DFT results

the Fe-Co compound FeCo₂ (I4/mmm, tetragonal) was studied in r²SCAN, where its Drude plasma frequency equals 7.08 eV, its Fermi velocity v_F (rms) equals 5.56 ×10⁵ m/s, its ρ·λ equals 6.86 ×10⁻¹⁶ Ω m², its lowest free-carrier plasma energy equals 6.45 eV, its highest plasma frequency ω_p in any direction equals 7.38 eV and its ρ × λ (best axis) equals 5.80 ×10⁻¹⁶ Ω m².
Within r2SCAN+rVV10 with HSE06 band edges, the Li_Mg defect in silver magnesium aluminum telluride (AgMg₂AlTe₄) (I4̄2m, tetragonal) (under the most favorable growth conditions for the defect) (remark: further charges may be stable) is found to have a formation energy at the VBM for charge state 0 of 0.86 eV and a formation energy at the VBM for charge state -1 of 1.34 eV.
Within HSE06 with spin–orbit coupling, holes in Hf-Pd-Al-Bi compound Hf₂Pd₂AlBi (I4̄2d, tetragonal) is found to have a peak thermoelectric power factor per relaxation time at 300 K of 17 ×10¹⁰ W/(m K² s), a peak thermoelectric power factor per relaxation time at 600 K of 39 ×10¹⁰ W/(m K² s) and a peak thermoelectric power factor per relaxation time at 900 K of 55 ×10¹⁰ W/(m K² s).
ZnO (P63mc) was studied in r²SCAN, where its shortest Zn–O distance equals 1.97 Å.
Interstitial titanium diffusion in zinc-blende indium phosphide (charge state +4) was studied in RPA+ on HSE06's orbitals, where its migration energy for three-dimensional diffusion equals 2.22 eV.
the Sr-Ag-Al compound Sr₃Ag₈Al₃ (C2/m, monoclinic) was studied in r²SCAN, where its interband part of Im ε(ω) at a photon energy of 0.5 eV equals 100, its interband part of Im ε(ω) at a photon energy of 0.75 eV equals 66, its interband part of Im ε(ω) at a photon energy of 1 eV equals 36, its interband part of Im ε(ω) at a photon energy of 1.25 eV equals 24, its interband part of Im ε(ω) at a photon energy of 1.5 eV equals 17 and its interband part of Im ε(ω) at a photon energy of 2 eV equals 12.
Within r²SCAN, Ce₃Pb₂PdPt₂Tl (Amm2, orthorhombic) is found to have an E above hull of 0.0 meV atom⁻¹, an E_coh per atom of 4.79 eV per atom and a D_calc of 11.73 g/cm3.
PS₂ScSe₂ (P1̄, triclinic) was studied in r2SCAN+rVV10, where its stiffness matrix element C45 equals -0.9 GPa, its stiffness matrix element C46 equals -1.9 GPa and its stiffness matrix element C56 equals 3.6 GPa.